DFT results

Within PET-OMat-S+D3(BJ) (machine-learned potential), monoclinic ZrPtS4 [C2/m, monoclinic] is found to have a cell volume V (12 atoms) of 236.4 Å³ and a volume per atom of 19.70 Å³. Within PBE, cubic Ni2P [Fm-3m, cubic] is found to have a cell volume V (12 atoms) of 145.0 Å³ and a volume per atom of 12.08 Å³. rhombohedral Rh2Cu2Zn [R-3m, rhombohedral] was studied in r2SCAN+rVV10, where its cell volume V (hexagonal axes, 15 atoms) equals 191.4 Å³. Within r2SCAN, tetragonal Y3Pd2Ag [P4/mmm, tetragonal] is found to have a cell volume V of 133.2 Å³, a number of formula units Z of 1 and a volume per atom of 22.20 Å³.